{"compound": "CsLi5Se3", "space_group": "P4/nmm", "method": "PBE", "ρ_calc [g/cm³]": 3.38, "formation energy with respect to competing phases [meV/atom]": 16, "cohesive energy per atom [eV per atom]": 3.07}
{"compound": "Sr4SiI3Br", "space_group": "C2/m", "method": "r2SCAN+rVV10", "magnetization M [μB/atom]": 0.00}
{"compound": "Ti2MoVSi4", "space_group": "Pmmm", "method": "PBEsol", "density of electronic states g(E) within roughly 0.2 eV on either side of the Fermi level [states/eV per atom]": 0.614}
{"compound": "RaBaPt", "space_group": "R3m", "system": "wavelength: 633, thickness: 10", "method": "r2SCAN, from the optical spectrum", "ω_p,intra [eV]": 2.48}